formula; space group; system; functional; frequency of the lowest Γ-point optical mode (negative values denote imaginary frequencies) [1/cm]
Ba₂ScBiO₆; R3̄; +1% biaxial strain in the (0001) plane; DFT-PBEsol; 44.05
Cd₂Zn₂Se₃Te; C2; -; DFT-r2SCAN; 48.82